DFT-PBEsol run on Ba3MgAg2 (P4/mmm, no. 123) finished: lowest Γ-point phonon frequency excluding acoustic modes (imaginary reported as negative) = 40.33 cm^-1
r2SCAN+rVV10 run on C8H12N2S2Zn2 (Cmc21) finished: elastic constant C44 = 13.5 GPa, elastic constant C55 = 11.2 GPa, elastic constant C66 = 10.3 GPa
DFT (LDA) run on CdZn2Se3 (P3m1, no. 156), P = 4.5 GPa finished: lowest Γ-point phonon frequency excluding acoustic modes (imaginary reported as negative) = 29.81 cm^-1
DFT (r2SCAN) run on ScTi2Al5(101) surface (I4/mmm, no. 139) finished: work function φ = 4.2 eV
DFT (r2SCAN) run on La3Ni8Al (R3m, no. 160) finished: real dielectric function ε1(633 nm) = 2.5, ε2 at 633 nm = 25
HSE12s run on Sn3Sb2Se6 (P-31m), (10-11) surface, 9.3 Å film finished: calculated energy band gap = 0.6 eV
r2SCAN+U run on Ba2TaWO6 (Fm-3m, no. 225) finished: electron effective mass = 0.64 m0
DFT-PBEsol run on CoCu6 (Fmmm, no. 69) finished: lowest Γ-point phonon frequency excluding acoustic modes (imaginary reported as negative) = -62.74 cm^-1